DFT results

tetragonal Rh2NdSi2(001) surface [I4/mmm], outermost layer a half layer of Nd, subsurface Si | r2SCAN | scalar surface stress ½ Tr f (positive if tensile) 0.9 N/m
orthorhombic NaV3P3O12(100) surface [Ima2], outermost layer a half layer of O, subsurface a half layer of NaPO2, a half layer of O and VO2 | r2SCAN | scalar surface stress ½ Tr f (positive if tensile) 0.6 N/m
δ′-NbN(10-11) surface [P6_3/mmc], outermost layer a half layer of N, subsurface Nb | r2SCAN | scalar surface stress ½ Tr f (positive if tensile) 3.8 N/m
hexagonal Ba5Sb3(10-11) surface [P6_3/mcm], outermost layer a half layer of Ba, subsurface Sb, Ba, BaSb, Ba, Sb, 2 Ba and Sb | r2SCAN+rVV10 | scalar surface stress ½ Tr f (positive if tensile) 0.1 N/m
tetragonal BiPb3Pt(210) surface [P4_2/mnm], outermost layer Pb, subsurface Pb and 2 Pb | r2SCAN+rVV10 | scalar surface stress ½ Tr f (positive if tensile) 0.7 N/m
monoclinic NiCoGd3(001) surface [C2/m], outermost layer Gd, subsurface Gd and Co | r2SCAN | scalar surface stress ½ Tr f (positive if tensile) 0.4 N/m
rhombohedral RhLa3O6(10-11) surface [R-3], outermost layer a half layer of Rh, subsurface 2 O | r2SCAN | scalar surface stress ½ Tr f (positive if tensile) -0.5 N/m
orthorhombic PtCaSr(100) surface [Pnma], outermost layer Sr, subsurface Ca | r2SCAN | scalar surface stress ½ Tr f (positive if tensile) 1.6 N/m
tetragonal Pt5Pd2Zr(114) surface [I4/mmm], outermost layer Pt5Pd2Zr, subsurface Pt5Pd2Zr | r2SCAN | scalar surface stress ½ Tr f (positive if tensile) 3.7 N/m
MnZr2Se4 [C2/m], (201) surface, ending in Se over Zr | r2SCAN | scalar surface stress ½ Tr f (positive if tensile) 1.3 N/m
monoclinic BiSbTe3(10-2) surface [P2_1/m], outermost layer Te, subsurface BiTe, Sb and Te | r2SCAN+rVV10 | scalar surface stress ½ Tr f (positive if tensile) 0.3 N/m
monoclinic Zn2Sr6N(001) surface [P2_1/c], outermost layer a half layer of Zn, subsurface Sr | r2SCAN | scalar surface stress ½ Tr f (positive if tensile) 0.7 N/m
cubic FeMoV2(111) surface [Fm-3m], outermost layer a half layer of Fe, subsurface V | r2SCAN | scalar surface stress ½ Tr f (positive if tensile) 1.0 N/m
hexagonal TiU2(0001) surface [P6/mmm], outermost layer a half layer of Ti, subsurface 2 U | r2SCAN | scalar surface stress ½ Tr f (positive if tensile) 1.1 N/m
hexagonal TlPdLa(10-10) surface [P-62m], outermost layer a half layer of TlPdLa, subsurface Tl | r2SCAN | scalar surface stress ½ Tr f (positive if tensile) 0.8 N/m
orthorhombic MgAg2GeS4(120) surface [Pmn2_1], outermost layer AgS, subsurface Mg, S and S | r2SCAN | scalar surface stress ½ Tr f (positive if tensile) 0.1 N/m
Cd3ZnO4 [Pmn21], (110) surface, ending in Cd over O and Cd | r2SCAN | scalar surface stress ½ Tr f (positive if tensile) -0.4 N/m
La6OsI10 [P-1], (011) surface, ending in I over I (out of LaI), I, La (out of LaI), La and La | r2SCAN+rVV10 | scalar surface stress ½ Tr f (positive if tensile) 0.0 N/m
orthorhombic Al4Pt4Ba3(001) surface [Cmcm], outermost layer a half layer of Ba, subsurface Pt | r2SCAN | scalar surface stress ½ Tr f (positive if tensile) -0.1 N/m
monoclinic PtCa3Si3(20-1) surface [C2/m], outermost layer Ca, subsurface Ca and CaSi | r2SCAN | scalar surface stress ½ Tr f (positive if tensile) 0.7 N/m
YCo3 [R-3m], (0001) surface, ending in half a plane of Co over Y | r2SCAN | scalar surface stress ½ Tr f (positive if tensile) 3.4 N/m
triclinic Cs2H2SiP4O14(001) surface [P-1], outermost layer Cs, subsurface O and O | r2SCAN | scalar surface stress ½ Tr f (positive if tensile) -0.1 N/m
orthorhombic MnZrP(001) surface [Pnma], outermost layer Zr, subsurface P | r2SCAN | scalar surface stress ½ Tr f (positive if tensile) 0.9 N/m
L21 GaHfNi2(100) surface, outermost layer a half layer of Ni, subsurface HfGa | r2SCAN | scalar surface stress ½ Tr f (positive if tensile) 2.6 N/m